We ran PET-MAD on a (001) slab of monoclinic Al3W (space group C2/m) and found that its adsorption energy of whole CO by a learned potential, which relaxed the structures is -0.68 eV.